Calculated properties

We ran r²SCAN on MgGa2Bi (No. 123) and found that its energy above the convex hull is 201 meV/atom, its cohesive energy (E_coh) is 2.36 eV/atom, its DOS at the Fermi level is 0.32 per eV per atom, its γ_bare is 3.00 mJ/(mol K²), its density ρ is 6.81 g/cm^3 and its ΔEf with SOC is 0.075 eV/atom.

We ran r2SCAN+rVV10 on Y5Se7 (C2/m) and found that its energy above the convex hull is 5 meV/atom, its cohesive energy (E_coh) is 5.57 eV/atom, its DOS at the Fermi level is 0.13 per eV per atom, its γ_bare is 3.8 mJ/(mol K²) and its density ρ is 5.37 g/cm^3.

When Sc2HfRu3Ge3 (No. 38) is calculated with r²SCAN, the energy above the convex hull is 0.0 meV/atom, the cohesive energy (E_coh) is 5.83 eV/atom, the DOS at the Fermi level is 0.37 per eV per atom, the γ_bare is 7.83 mJ/(mol K²), the density ρ is 9.01 g/cm^3 and the ΔEf with SOC is -0.838 eV/atom.

When Cu4(PO4)3 (No. 15) is calculated with r²SCAN, the energy above the convex hull is 47 meV/atom, the cohesive energy (E_coh) is 4.77 eV/atom, the DOS at the Fermi level is 0.24 per eV per atom, the γ_bare is 10.8 mJ/(mol K²) and the density ρ is 4.21 g/cm^3.

We ran r²SCAN on AuIn2 with Sb on 6 of 14 In sites (remark: it fails the test of stability) and found that its relative formation volume is 0.392 %, its energy of formation ΔEf is -0.116 eV/atom and its formation energy relative to competing phases is 0.090 eV/atom.

When Sr2Ag4InBi3 (P-4m2) is calculated with r2SCAN+rVV10, the energy above the convex hull is 79 meV/atom, the cohesive energy (E_coh) is 3.06 eV/atom, the DOS at the Fermi level is 0.24 per eV per atom, the γ_bare is 5.8 mJ/(mol K²), the density ρ is 8.33 g/cm^3 and the ΔEf with SOC is -0.367 eV/atom.

We ran r²SCAN on Ba7In(BO3)6 (R-3) and found that its energy above the convex hull is 9 meV/atom, its cohesive energy (E_coh) is 6.15 eV/atom, its DOS at the Fermi level is 0.38 per eV per atom, its γ_bare is 28.8 mJ/(mol K²) and its density ρ is 4.93 g/cm^3.

We ran r²SCAN on Y2ZrPd9 (No. 123) and found that its energy above the convex hull is 0.0 meV/atom, its cohesive energy (E_coh) is 5.12 eV/atom, its DOS at the Fermi level is 0.24 per eV per atom, its γ_bare is 6.8 mJ/(mol K²) and its density ρ is 10.14 g/cm^3.

When WIrTiAl (No. 216) is calculated with PBEsol+DMFT, the electronic specific heat coefficient is 16.228 mJ/(mol K²).

We ran r2SCAN+rVV10 on Bi2Sn3Te6 (R3m) and found that its energy above the convex hull is 30 meV/atom, its cohesive energy (E_coh) is 3.02 eV/atom, its DOS at the Fermi level is 0.10 per eV per atom, its γ_bare is 2.6 mJ/(mol K²), its density ρ is 6.92 g/cm^3 and its ΔEf with SOC is -0.228 eV/atom.

We ran r²SCAN on Sr4Pd2Cu (Cm) and found that its energy above the convex hull is 49 meV/atom, its cohesive energy (E_coh) is 3.11 eV/atom, its DOS at the Fermi level is 0.40 per eV per atom, its γ_bare is 6.65 mJ/(mol K²) and its density ρ is 4.70 g/cm^3.

We ran PET-MAD, harmonic, on a structure that the potential relaxed and DFT didn't on Ba3YWAs5 (No. 2) and found that its ω_upper/ω_lower of the lowest phonon gap (MLIP, 1 if none) is 1.07, its MLIP zero-point energy E_ZPE is 23.3 meV/atom and its vibrational entropy at 298 K from a machine-learning potential is 421 J/(mol K).